DFT results

crystal	space group	method	result
Sn<sub>3</sub>O<sub>4</sub>	P2<sub>1</sub>/c, no. 14	r2SCAN+rVV10	unit cell volume 226.1 Å³; number of atoms in the cell 14
Ag<sub>2</sub>CuI<sub>3</sub>	Cmc2<sub>1</sub>, no. 36	r2SCAN+rVV10	unit cell volume (24 atoms) 761.0 Å³
LiBiMg7Sn3O16	P1	r²SCAN	unit cell volume (28 atoms) 327.0 Å³; volume per atom 11.68 Å³
CuAu	Pm-3m, no. 221	r²SCAN	unit cell volume (2 atoms) 29.02 Å³
Li<sub>2</sub>RhSb	F-43m, no. 216	WC	unit cell volume 241.3 Å³; number of atoms in the cell 16
SrCuBi	P63/mmc	MACE-MPA-0+D3(BJ) (machine-learned potential)	unit cell volume (6 atoms) 158.5 Å³; volume per atom 26.42 Å³
ZrAgAl	I4mm, no. 107	HISS	unit cell volume 109.8 Å³; number of formula units Z 2
clausthalite (PbSe)	-	r2SCAN+rVV10	unit cell volume (Z = 4) 230.7 Å³
RaNiBr6	R-3m	HSE	unit cell volume (hexagonal axes) 750.3 Å³; number of atoms in the cell 24; volume per atom 31.26 Å³
Pd2ZrGa	Fm-3m	HSE	unit cell volume 263.4 Å³; number of atoms in the cell 16; volume per atom 16.46 Å³
CuFeCl<sub>5</sub>	P-1, no. 2	r2SCAN+U+rVV10	unit cell volume (Z = 2) 337.3 Å³
wurtzite ZnTe	-	Stillinger-Weber (force field)	unit cell volume (Z = 2) 113.6 Å³